{"formula": "Mo2Se3S", "sg": "P-6m2", "xc": "r²SCAN+rVV10", "energy above hull [meV/atom]": 9, "cohesive energy [eV/atom]": 4.67, "density [g/cm³]": 6.39}
{"formula": "hafnium dichloride", "sg": "P2_1/m", "xc": "r²SCAN+rVV10", "energy above hull [meV/atom]": 68, "cohesive energy [eV/atom]": 4.92, "density [g/cm³]": 6.37, "formation energy with spin-orbit coupling [eV/atom]": -1.811}
{"formula": "Rb3Li2RhF9", "sg": "P-3m1", "xc": "r²SCAN", "energy above hull [meV/atom]": 22, "cohesive energy [eV/atom]": 3.93, "density [g/cm³]": 4.03}
{"formula": "C8H11Cl3CuN4O3", "sg": "P-1", "xc": "r²SCAN+rVV10", "energy above hull [meV/atom]": 175, "cohesive energy [eV/atom]": 4.54, "density [g/cm³]": 1.97}
{"formula": "C3H3KN10O2", "sg": "P-1", "xc": "r²SCAN+rVV10", "energy above hull [meV/atom]": 392, "cohesive energy [eV/atom]": 4.56, "density [g/cm³]": 1.99}
{"formula": "SrZr(PO4)2", "sg": "P-1", "xc": "r²SCAN", "energy above hull [meV/atom]": 5, "cohesive energy [eV/atom]": 6.14, "density [g/cm³]": 3.91}
{"formula": "BiCuGe2O6", "sg": "C2/c", "xc": "r²SCAN", "energy above hull [meV/atom]": 105, "cohesive energy [eV/atom]": 4.51, "density [g/cm³]": 6.18, "formation energy with spin-orbit coupling [eV/atom]": -1.362}
{"formula": "Cs2NbF7", "sg": "C2/c", "xc": "r²SCAN", "energy above hull [meV/atom]": 21, "cohesive energy [eV/atom]": 4.75, "density [g/cm³]": 4.36}